We ran r2SCAN on Zr3C2N (P-3m1) and found that its energy below which phonons contribute half of the electrical resistivity at 77 K is 23 meV.